With DFT (r2SCAN), we obtain for α-O3W (P4/nmm, No. 129) a unit cell volume (8 atoms) of 111.7 Å³ and a volume per atom of 13.96 Å³.

With DFT (r2SCAN), we obtain for Hf9Ni11 (I4/m, No. 87) a unit cell volume of 614.4 Å³ and a number of formula units Z of 2.

Calculations on H7LaMg2 (P41212, No. 92) with DFT (r2SCAN) yield a unit-cell volume of 392.4 Å³, a number of atoms in the cell of 40 and a volume per atom of 9.810 Å³.

With DFT-PBEsol, we obtain for ordered Hg0.125Cd0.875S0.75Se0.25 (P3m1, No. 156) a unit-cell volume of 408.8 Å³ and a number of atoms in the cell of 16.

Calculations on InN with PW91 yield a conventional cell volume of 65.95 Å³ and a number of atoms in the cell of 4.

Calculations on B6CLi (Amm2, No. 38) with DFT (r2SCAN) yield a unit cell volume of 237.8 Å³ and a number of formula units Z of 4.

Calculations on Bi2S2ICl (P3m1) with rev-vdW-DF2 yield a cell volume (12 atoms) of 363.5 Å³.

With DFT (r2SCAN), we obtain for Al2CaO4 (P-1, No. 2) a unit cell volume (14 atoms) of 150.6 Å³.

With DFT (r2SCAN), we obtain for ordered Zn0.5Hg0.5Te (P3m1, No. 156) a volume of the conventional unit cell (8 atoms) of 255.8 Å³.

With Stillinger-Weber (force field), we obtain for CdHg3Se2STe (Cm) a unit cell volume of 457.4 Å³, a number of formula units Z of 2 and a volume per atom of 28.59 Å³.

With vdW-DF-C09, we obtain for Al3N3PY (Cm, No. 8) a volume of the unit cell of 226.3 Å³ and a number of atoms in the cell of 16.

With DFT (r2SCAN), we obtain for Pb3SnS2Se2 (Pmmm) a volume of the conventional unit cell of 220.9 Å³, a number of formula units Z of 1 and a volume per atom of 27.61 Å³.